Simulation summary

According to r²SCAN, SrCa3Ir (No. 12) has a second-order elastic constant C46 of -1.5 GPa.
According to LDA, HfTiSe2Te2 (No. 156) has an electronic density of states near the Fermi level (within about 0.2 eV) of 0.367 states/eV per atom.
At the HSE06 level, CaCuN (Cmcm) shows a calculated direct gap E_g^dir of 1.47 eV and a calculated energy gap including spin-orbit interaction of 1.36 eV.
At the r²SCAN level, Sr2Ni4ZnSb3 (No. 115) shows a Ni–Sb nearest-neighbor distance of 2.51 Å, a Ni–Zn nearest-neighbor distance of 2.51 Å and a Sr–Ni nearest-neighbor distance of 3.33 Å.
According to PBEsol, MgGeTeO6 (No. 149) has a C33 of 161.3 GPa, a C44 of 55.28 GPa, a Poisson's ratio ν_H in the Hill approximation of 0.267, a polycrystalline P-wave velocity of 6.467 km s⁻¹, a transverse wave speed c_T in a polycrystalline solid of 3.649 km s⁻¹ and a Debye characteristic temperature from elastic data of 545.2 K.
At the r2SCAN+rVV10 with HSE06 band edges level, the Rh (001)–HfO2 (100) (polar orthorhombic hafnia structure) interface shows a barrier height Φ_Bn of 2.49 eV.
At the r²SCAN level, Ir2FeGa (I4/mmm) shows an Ir 5d PDOS at E_F (states/eV/Ir atom) of 0.38, a Fe 3d PDOS at E_F (states/eV/Fe atom) of 0.71, a Ga 4s PDOS at E_F (states/eV/Ga atom) of 0.019 and a Ga 4p PDOS at E_F (states/eV/Ga atom) of 0.11.
At the r²SCAN level, VMo3Cr4 (Pmmm) shows an imaginary part of the interband dielectric function at 3 eV of 30 and an imaginary part of the interband dielectric function at 5 eV of 14.
At the r2SCAN+U level, Li2FeF5 (No. 15) shows a Li–F nearest-neighbor distance of 1.87 Å and a Fe–F nearest-neighbor distance of 1.91 Å.
At the r²SCAN level, Sr2Mg17 (No. 194) (calculated at 600 K) (remark: metallic, and in good metals electrons carry most of the heat; the lattice part leaves out scattering by electrons, so may be too high) shows a lattice contribution to the thermal conductivity of 1.0 W/(m K), an isotopically pure κ_ph of 1.0 W/(m K), a κ_ph with boundary scattering for 100 nm grains of 0.90 W/(m K), a thermal diffusivity of the lattice of 0.65 mm²/s, an isochoric heat capacity per unit volume of 1.58 MJ/(m³ K) and a heat-capacity-weighted anharmonic phonon linewidth as a percentage of frequency of 4.6.
At the r²SCAN level, Sc3MgAu2 (No. 26) shows an imaginary part of the interband dielectric function at 3 eV of 12 and an imaginary part of the interband dielectric function at 5 eV of 7.9.
At the r²SCAN level, Ba3La4O9 (No. 146) shows a bulk elastic modulus of 94 GPa.